Within r2SCAN, Zr5Sn3C (No. 193) is found to have a formation enthalpy of -0.8 eV per atom.